Calculated properties

According to MACE-MPA-0 (machine-learned potential), Co₃PtPd₂ (P3m1, trigonal) has a VRH shear modulus G of 84.83 GPa, a Hill-averaged Young's modulus of 222.4 GPa, an elastic tensor component C11 of 336.9 GPa, an elastic tensor component C12 of 144.3 GPa, an elastic tensor component C13 of 115.4 GPa and an elastic tensor component C33 of 341.9 GPa. According to DFT (PBEsol), MgCdBeZnS4 (I-4) has a ΔHf of -0.96 eV per atom. At the r2SCAN shifted to the HSE06 gap level, PbIr₄S₈ (C2, monoclinic) shows a zero-frequency electronic refractive index of 3.68, an ion-clamped dielectric constant of 13.5, a n(589 nm) of 4.36, a birefringence in the long-wavelength limit of 0.183, a birefringence Δn at 589 nm of 0.826 and a photon energy at which the direct absorption coefficient reaches 1 μm⁻¹ of 1.26 eV. According to DFT (PBEsol), In₅GaNAs₅ (Cm, monoclinic) (under 2 GPa pressure) has a mean atomic volume of 24.0 A^3/atom.